Computed values

[DFT (PBE)] SnGeS2 (No. 123): unit cell volume (4 atoms) = 91.74 Å³
[DFT (r2SCAN)] AlCuNiPt (No. 47): unit cell volume = 50.30 Å³, number of atoms in the cell = 4, volume per atom = 12.57 Å³
[r2SCAN+rVV10] In3Pd2Cu (No. 164): unit cell volume (Z = 1) = 101.6 Å³
[r2SCAN+U] TiHCl2 (No. 12): volume of the conventional unit cell = 163.0 Å³, number of formula units Z = 2, volume per atom = 20.38 Å³
[PET-OMat-S (machine-learned potential)] Pt3NiCo2Fe2 (No. 107): volume of the conventional unit cell (Z = 2) = 208.6 Å³, volume per atom = 13.04 Å³
[DFT (r2SCAN)] Sn2Cd2As3N (No. 5): unit cell volume (16 atoms) = 391.5 Å³
[DFT (PBE)] BeZnS2 (No. 26): unit cell volume (8 atoms) = 137.3 Å³, volume per atom = 17.16 Å³
[r2SCAN+D3(BJ)] C10H6Cl2AuI4N2 (P-1): cell volume (25 atoms) = 445.1 Å³, volume per atom = 17.80 Å³
[vdW-DF] MoVS4 (No. 2): unit cell volume (6 atoms) = 116.8 Å³
[DFT (r2SCAN)] InPdPt2Mg4 (No. 12): unit-cell volume = 268.0 Å³, number of atoms in the cell = 16, volume per atom = 16.75 Å³
[DFT (r2SCAN)] Cs2RbTeH (No. 123): cell volume V (5 atoms) = 197.7 Å³
[r2SCAN+D3(BJ)] Tl3Al2GaSe5Te (Cm): unit cell volume (Z = 2) = 689.2 Å³
[DFT (r2SCAN)] Mo3As (No. 223): volume of the unit cell (Z = 2) = 120.7 Å³, volume per atom = 15.08 Å³
[SevenNet-0+D3(BJ) (machine-learned potential)] Al2InB2As5 (No. 8): cell volume (20 atoms) = 385.8 Å³, volume per atom = 19.29 Å³
[DFT (PBEsol)] Nb2Ta3C5 (No. 166): cell volume (hexagonal axes, 30 atoms) = 329.4 Å³
[DFT (PBEsol)] PbGeSeO6 (No. 149): unit-cell volume (9 atoms) = 115.5 Å³
[MACE-MPA-0 (machine-learned potential)] Fe2Pt2Al (C2/m): unit-cell volume (Z = 2) = 139.6 Å³
[DFT (PBE)] Al6P5As (No. 146): volume of the unit cell (hexagonal axes) = 765.9 Å³, number of formula units Z = 3
[DFT (r2SCAN)] Sn2ZnCdO6 (No. 146): unit cell volume (hexagonal axes) = 366.9 Å³, number of formula units Z = 3
[DFT (r2SCAN)] AuKBr3 (No. 221): unit-cell volume (Z = 1) = 152.6 Å³
[r2SCAN0] AgBiP2Se6 (R-3): volume of the conventional unit cell (hexagonal axes, 60 atoms) = 1630 Å³
[DFT (PBEsol)] Ni2Ga3 (P-3m1): cell volume V = 68.07 Å³, number of atoms in the cell = 5, volume per atom = 13.61 Å³
[PET-MAD-S 1.6 (machine-learned potential)] rock-salt CdS (Fm-3m): unit-cell volume = 161.6 Å³, number of formula units Z = 4
[PET-OMat-S (machine-learned potential)] AuCsTe (No. 51) (remark: doubtful: it relaxed to a cell whose proportions differ from the given one's by over 8%): unit-cell volume (Z = 2) = 260.8 Å³